First-principles data

crystal & space group & functional & remark & result \\
\hline
Sr₃Ni₄Zn₄ & I4̄3m, #217 & DFT-r2SCAN & - & unit cell volume (22 atoms) 425.9 Å³; volume per atom 19.36 Å³ \\
Sc₃HfZr₂FeTe₂ & Pm, #6 & DFT-PBE & doubtful & unit cell volume 192.5 Å³; number of atoms in the cell 9; volume per atom 21.38 Å³ \\
Tm3Ir & Pnma & DFT-r2SCAN & - & unit cell volume (Z = 4) 402.7 Å³; volume per atom 25.17 Å³ \\
YNi₂P₂ & I4/mmm, #139 & DFT-PBEsol & - & unit cell volume 136.4 Å³; number of atoms in the cell 10; volume per atom 13.64 Å³ \\
MnI2 & C2/m & r²SCAN+D3(BJ) & - & unit cell volume 201.2 Å³; number of formula units Z 2 \\
GeSi3C3Sn & C2 & PET-OMAD-S (machine-learned potential) & - & unit cell volume (Z = 4) 440.2 Å³ \\
BiTaC₂ & R3m, #160 & DFT (LDA) & - & unit cell volume (hexagonal axes) 219.2 Å³; number of formula units Z 3 \\
Nb₄MoSi & Cmmm, #65 & DFT-r2SCAN & - & unit cell volume (Z = 2) 201.1 Å³; volume per atom 16.75 Å³ \\